According to DFT-r2SCAN, Nb2MoO8 in #35 has an E_form of -2.57 eV per atom.

According to DFT-r2SCAN, MgWSiO6 in #149 has an E_form of -2.58 eV per atom.

According to PET-OMat-S (machine-learned potential), Sr2Mg2HfScAu4 in #21 has an E_form of -0.56 eV per atom.

At the DFT-r2SCAN level, Ca6MgNi2 in Immm shows an E_form of -0.03 eV per atom.

According to r2SCAN+rVV10, Ba2Ag3InSb4 in P-4m2 has an E_form of -0.57 eV per atom.

At the DFT-r2SCAN level, Mn2Ir in #62 shows an E_form of -0.36 eV per atom.

According to DFT-r2SCAN, EuRh6Si4 in #187 has an E_form of -0.97 eV per atom.

At the DFT-r2SCAN level, FeCo7 in #225 shows an E_form of -0.01 eV per atom.

At the MACE-MPA-0 (machine-learned potential) level, Ta2Nb2Au in #12 shows an E_form of -0.02 eV per atom.

According to HSE06+D3, Ag7PbP3S12 in #14 has an E_form of -0.29 eV per atom.

According to DFT-r2SCAN, La2Cu2Ge in #12 has an E_form of -0.45 eV per atom.

At the r2SCAN+rVV10 level, C17H15N5O2 in #1 shows an E_form of -0.07 eV per atom.